First-principles data

Within r2SCAN, PtSO4 [P42/m] (at 600 K) is found to have a κ_lat of 8.9 W m-1 K-1, a κ_L (isotopically pure) of 9.0 W m-1 K-1, a κ_lat (grain size 100 nm) of 6.0 W m-1 K-1, a phonon thermal diffusivity of 3.5 mm²/s, a C_V of 2.58 MJ/(m³ K) and a heat-capacity-weighted mean anharmonic linewidth relative to frequency (%) of 2.0.
Within derived from HSE06, and from the study of self-trapping (r2SCAN+rVV10, with the carrier's self-interaction removed), with any spin-orbit correction, ordered Cs0.75Na0.25MgTeCl [P-43m, No. 215] is found to have a theoretical E_g (incl. any SOC shift) − STH level depth of 1.94 eV.
Y4GeSbTe2 [P2/m, No. 10] was studied in r2SCAN+rVV10, where its average Bader charge of Y equals 1.72 e, its average Bader charge of Ge equals -2.16 e, its average Bader charge of Sb equals -1.83 e and its average Bader charge of Te equals -1.44 e.
Within r2SCAN+rVV10, NiCo3S4 [I-42m, No. 121] is found to have an atomic volume of 16.8 Å³ per atom.
the (100) Cs2NaYBr6 surface [P2_1/c, No. 14] was studied in r2SCAN, where its γ_surf equals 0.19 J m-2.
Ho3Pd2Ga9 [Immm, No. 71] was studied in r2SCAN, where its shear elastic modulus equals 52.5 GPa, its modulus of elasticity equals 134 GPa, its transverse contraction ratio equals 0.28, its theoretical density equals 8.94 g/cm3 and its inverse volume compressibility equals 99.4 GPa.
Ba3CaSe4 [Cmmm] was studied in r2SCAN+rVV10, where its average self-force constant of Ba equals 76 N/m, its average self-force constant of Ca equals 48 N/m and its average self-force constant of Se equals 64 N/m.
Within HSE06, Co2Pt2Cu3 [C2/m, No. 12] is found to have a density of states within about 0.2 eV of the Fermi energy of 0.283 states/eV per atom, a spin polarisation of the electronic states near the Fermi level of -17.13 % and a largest local magnetic moment (spin contribution) of 2.458 μB.
Within r2SCAN+rVV10 with HSE06 band edges, Fd-3m La2Hf2O7(110) on P2/c InTaO4(110) is found to have a valence band offset of La2Hf2O7 with respect to InTaO4 of 0.44 eV and a conduction band offset of La2Hf2O7 with respect to InTaO4 of 0.99 eV.
Within r2SCAN, YScIr [Pnma, No. 62] is found to have an imaginary part of the interband dielectric function at 3 eV of 14 and an imaginary part of the interband dielectric function at 5 eV of 9.2.
C8H6F3NO [P-1, No. 2] was studied in r2SCAN + SOC, where its spin-orbit-induced spin splitting in the valence band equals 0.00 meV, its valence-band linear Rashba/Dresselhaus spin-splitting coefficient equals 0.00 eV Å, its conduction-band spin splitting Δ_c equals 0.00 meV and its conduction-band spin-splitting constant α equals 0.00 eV Å.
Y3Sc [Cmcm] was studied in r2SCAN, where its main component V_zz of the EFG tensor at Sc equals -0.10 ×10²¹ V/m², its asymmetry parameter of the electric field gradient at Sc equals 0.33, its Sc quadrupolar coupling constant C_Q (absolute value) equals 0.521 MHz and its highest-frequency Sc NQR line equals 0.110 MHz.
Within r2SCAN, ScV2Ni9 [P4/mmm] is found to have a V quadrupolar coupling constant C_Q (absolute value) of 0.638 MHz and a highest-frequency V NQR line of 0.137 MHz.
Within r2SCAN, Pu2O2Te [I4/mmm, No. 139] is found to have a nearest-neighbour Pu–O distance of 2.33 angstrom and a nearest-neighbour Pu–Te distance of 3.45 angstrom.
amorphous Si62B38 oxynitride with 62% N was studied in r2SCAN+rVV10 (remark: a learned potential made the glass), where its longitudinal wave velocity equals 8.29 km/s and its v_T equals 4.74 km/s.
KHgScF6 [P-31c, No. 163] was studied in HSE06, where its theoretical energy band gap equals 5.40 eV.